* KCuP2S5 (No. 14): DFT-r2SCAN convex hull distance ΔE_hull 0.0 meV atom⁻¹, cohesive energy (E_coh) 3.52 eV per atom, density 2.58 g/cm3
* MgTaRuIr (No. 216): DFT-r2SCAN bulk modulus 233 GPa
* Dy2Fe17C3 (No. 166): DFT-r2SCAN EFG V_zz (C) 0.84 ×10²¹ V/m², C-site field-gradient asymmetry parameter 0.36
* Fe2TiO5 (No. 15), Vac(O)^{×} defect: DFT-r2SCAN vacancy-induced change in total magnetic moment 0.00 μ_B
* MgSnSb2 (I-42d), (101) surface, ending in half a plane of Sb over Mg, Sb and Sn, from the bulk band edges: DFT-HSE06 valence band maximum below the vacuum level 4.63 eV
* O-terminated diamond(100) with a ScNiSi overlayer: DFT-r2SCAN specific interfacial energy -6.00 J m⁻²
* MnF2(100)/YScO3(001) heterojunction: r²SCAN+rVV10 with HSE06 band edges valence-band edge of the film above that of the substrate 0.69 eV, conduction-band edge of the film above that of the substrate -0.79 eV
* half-Heusler MgNiSb(100) slab (No. 216), outermost layer MgSb, subsurface Ni and, on the other side, outermost layer Ni, subsurface MgSb: DFT-r2SCAN averaged surface energy E_surf 1.26 J m⁻², half the trace of the mean surface stress tensor (tensile positive) 0.3 N/m
* PuSnCl5 (No. 11): r²SCAN+rVV10 calculated electronic band gap 0.82 eV
* Re2NS2Cl11 (No. 15): DFT-HSE06 calculated smallest valence-to-conduction band separation at the same k-point 2.11 eV
* PtCuAl (No. 43): DFT-r2SCAN real part of the relative permittivity at 633 nm -4.1, dielectric loss factor ε″ at 633 nm wavelength 20
* CoFe(PO4)F (No. 9): DFT-HSE06 calculated electronic band gap 3.57 eV
* BaTcO4 (I41/a): DFT-r2SCAN conduction-band effective mass parallel to the ab plane 1.8 m₀, c-axis electron effective mass 5.4 m₀
* Gd2Co2Si3Ge3 (No. 5): DFT-HSE06 D(E) averaged from about 0.4 eV below to about 0.4 eV above E_F 0.241 states/eV per atom, spin polarization ratio near the Fermi energy 1.14 %, largest single-site spin moment (m_max) 7.085 μ_B, mixing enthalpy with respect to I4mm GdCoSi3 and I4mm GdCoGe3 22.01 meV atom⁻¹
* angelellite (Fe4O3(AsO4)2), (10-2) surface plane, outermost layer O, subsurface O: r²SCAN+U surface energy per unit area 0.71 J m⁻²
* Sr2YCu2CoO7 (No. 69): DFT-HSE06 calculated smallest valence-to-conduction band separation at the same k-point 2.94 eV
* Ba2SrWO6 (C2/m), La on Ba's site: r²SCAN with HSE06 band edges (remark: further charges may be stable) emission bandwidth at 300 K for hole capture by a center of charge 0 0.66 eV
* LT-TiPtGe: DFT-r2SCAN (remark: signs depend on the cell's orientation) ionic contribution to the Pockels coefficient r41 -0.65 pm/V
* SrSiAs2, (110) thin film, film thickness ~10 Å, plane indexed on the ordered lattice: DFT-r2SCAN CBM depth below vacuum 3.06 eV
* Cs2CrCl5 (No. 123): r²SCAN+U+rVV10 calculated electronic band gap 1.95 eV
* Mg2Co3O8 (P63mc): r²SCAN+U linear pressure coefficient of E_g -5.2 meV/GPa, calculated ∂E_g/∂(ln V) 0.84 eV, calculated dE_g^dir/d ln V 0.84 eV, logarithmic derivative of the magnetic moment with respect to volume 0.57, incompressibility K 160 GPa
* CuPt-ordered InGaAs2: r²SCAN with spin–orbit coupling (remark: The undoped crystal's own electrons and holes change the coefficient by 10 μV/K or more up to 10¹⁸ per cm³ at 300 K, up to 10¹⁹ at 600 K and up to 10¹⁹ at 900 K, and the second set's often at heavier doping and lower temperature too. Those values, of which some even have their sign reversed, hang on the gap, and on giving electrons and holes the same relaxation time. r2SCAN usually makes a gap too narrow. HSE06 gives these bands a gap of 0.38 eV) thermopower of the undoped material at 300 K assuming DOS-proportional scattering -152 uV/K, thermopower of the undoped material at 600 K assuming DOS-proportional scattering -81 uV/K, thermopower of the undoped material at 900 K assuming DOS-proportional scattering -61 uV/K
* Mg2PdBi (No. 123): DFT-r2SCAN imaginary dielectric function ε_2 (interband only) at 0.5 eV 92, imaginary dielectric function ε_2 (interband only) at 0.75 eV 66, imaginary dielectric function ε_2 (interband only) at 1 eV 36, imaginary dielectric function ε_2 (interband only) at 1.25 eV 33, imaginary dielectric function ε_2 (interband only) at 1.5 eV 24, imaginary dielectric function ε_2 (interband only) at 2 eV 9.1
* LiBaScS3 (No. 63): DFT-r2SCAN calculated electronic band gap 1.82 eV
* Ba8Bi5Te (I-4): r²SCAN+rVV10 Drude plasma frequency 1.29 eV, Fermi velocity v_F (rms) 1.98 ×10⁵ m/s, product of resistivity and mean free path 65.4 ×10⁻¹⁶ Ω m², lowest Drude plasma frequency 1.27 eV, highest plasma frequency ω_p in any direction 1.34 eV, ρλ along the most favorable axis 60.8 ×10⁻¹⁶ Ω m²
* Ti2MoCo6Ni3 (No. 160): DFT-PBEsol average volume per atom 11.1 Å3/atom
* Tl3Mn2PaS6 (No. 12): DFT-r2SCAN hole mass 5° off [101] 1.0 m₀, hole effective mass along the b axis 1.4 m₀, hole mass 5° off [10−1] 6.5 m₀
* SrAg2Se2 (No. 164): r²SCAN+rVV10 shifted to the HSE06 gap long-wavelength limit of the optical refractive index n_∞ 2.60, optical permittivity ε_opt 6.74, index of refraction at 589 nm 2.80, long-wavelength refractive-index anisotropy 0.029, birefringence at 589 nm 0.062, direct absorption onset at α = 1 μm⁻¹ 1.55 eV
* Y5Sn2Ge2 (No. 64): DFT-r2SCAN Fermi-level density of states g(E_F) in the presence of SOC 0.36 per eV per atom
* Zr6Al2S (No. 14): DFT-r2SCAN electron occupation of the 4d subshell per zirconium atom 3.1, zirconium 4d band centre (filled states only, Fermi level at zero) -1.43 eV, electron occupation of the 3p subshell per aluminum atom 2.5, aluminum 3p band centre (filled states only, Fermi level at zero) -1.76 eV, electron occupation of the 3p subshell per sulfur atom 4.3, sulfur 3p band centre (filled states only, Fermi level at zero) -5.75 eV
* Eu3Fe5O12 (Ia-3d): DFT-PBEsol bulk modulus 139 GPa [measured: bulk modulus = 155 GPa (garnet, single crystal, 298 K, from single-crystal stiffnesses)]
* Li2SrGeS4 (No. 121), Vac(Ge) defect, growth conditions most conducive to defect formation: r²SCAN with HSE06 band edges (remark: further charges may be stable) defect formation energy of the -4 charge state for E_F at the valence band edge 11.45 eV